{"compound": "Cd0.125Zn0.875S/Ga0.0625Al0.9375P on a (110) Cd0.125Zn0.875S substrate", "method": "HSE06+SOC", "remark": "this method failed a lab check: barrier for electrons", "CBM of Ga0.0625Al0.9375P relative to Cd0.125Zn0.875S [eV]": -0.256}
{"compound": "NaSc(SeO3)2", "space_group": "Pnma", "method": "r²SCAN", "convex hull distance ΔE_hull [meV per atom]": 0.0, "cohesive energy [eV atom⁻¹]": 4.58, "mass per unit volume [g/cc]": 3.73}
{"compound": "AuCuIn4", "space_group": "P4/mmm", "system": "neutral Cu vacancy, 24-atom cell, from the pure elements", "method": "PET-OMAD-S (machine-learned potential)", "E_f [eV]": 0.5}
{"compound": "C11H17Br2N3Zn", "space_group": "P-1", "method": "r2SCAN+rVV10", "convex hull distance ΔE_hull [meV per atom]": 161, "cohesive energy [eV atom⁻¹]": 4.40, "mass per unit volume [g/cc]": 2.03}
{"compound": "CaAgAsO4", "space_group": "I-4", "method": "r²SCAN", "calculated E_g [eV]": 2.2}
{"compound": "gamma-stannous fluoride", "system": "mobile holes (h⁺)", "method": "r2SCAN+SOC", "Seebeck coefficient at 900 K and a carrier concentration of 1e+18 cm⁻³ [μV/K]": 696, "Seebeck coefficient at 900 K and a carrier concentration of 1e+19 cm⁻³ [μV/K]": 498, "Seebeck coefficient at 900 K and a carrier concentration of 1e+20 cm⁻³ [μV/K]": 302, "Seebeck coefficient at 900 K and a carrier concentration of 1e+21 cm⁻³ [μV/K]": 130}
{"compound": "sodium hexachlorostannate", "space_group": "P-31m", "method": "GGA-PBEsol", "volume per atom [Å^3/atom]": 25}
{"compound": "BaPdAgBiSb", "space_group": "P4/nmm", "system": "SL with (m, n) = (1, 1)", "method": "r²SCAN", "mass per unit volume [g/cc]": 8.479, "mean nearest-neighbor separation [Å]": 2.935, "a-axis lattice constant [Å]": 4.859, "cell length c [Å]": 11.32, "average bond length from Sb to its 4 closest atoms [Å]": 2.828, "average bond length from Bi to its 4 closest atoms [Å]": 2.828}